Formula & Symmetry & Method & Remark & Result \\
\hline
KSb(PO$_{4}$)$_{2}$ & R$\bar{3}$ & r2SCAN+rVV10 & - & crystallographic density D$_{x}$ 3.64 g/cm^3; energy relative to competing phases -21 meV atom⁻¹; E$_{coh}$ 5.02 eV per atom \\
YCrSiO5 & C2/c & a test of r2SCAN+U's magnetic order (no splitting calculated) & - & HSE06 mean altermagnetic band splitting 0.000 eV \\
Nb2MoGaN & Cmcm & r2SCAN & - & volume per atom 14.2 A^3/atom \\
La6RuSi3 & Immm & r2SCAN & - & crystallographic density D$_{x}$ 6.09 g/cm^3; E$_{coh}$ 4.96 eV per atom; total density of states (TDOS) at E$_{F}$ 0.75 per eV per atom \\
RhNiAg$_{2}$ & P4/mmm & LDA & doubtful: a missing or small moment may come from starting with too little spin, or none & average DOS within approximately ±0.2 eV of the Fermi level 1.656 states/eV per atom; average Fermi velocity 2.349 10⁵ m/s; maximum local spin moment 0.000 μB \\
FeCr(BO$_{3}$)$_{2}$ & R$\bar{3}$ & r2SCAN+rVV10 & - & volume per atom 8.7 A^3/atom \\
ordered Ge$_{0.5}$Si$_{0.5}$C & P$\bar{4}$m2 & PBEsol & - & lowest optical phonon frequency at Γ (imaginary shown as negative) 279.6 cm^-1; Tr(κ$_{L}$)/3 at room temperature 225.8 W/mK; κ$_{L}$ perpendicular to c at room temperature 245.5 W/mK; lattice thermal conductivity κ$_{L}$ along c at room temperature 186.6 W/mK; direction-averaged lattice contribution to the thermal conductivity at room temperature with every element isotopically pure 358.0 W/mK \\
UCoP2 & P4/nmm & r2SCAN & - & maximum magnetic moment on an individual atom 2.04 μB; magnetization 0.47 T; modulus of the electron spin polarization P(E$_{F}$) 70 %; energy advantage of parallel spin alignment over the best alternative arrangement 6 meV per magnetic atom \\